At the PET-OMAD-S (machine-learned potential) level, CoNiCuAl3 (Cmcm) shows a unit cell volume (Z = 4) of 291.7 Å³.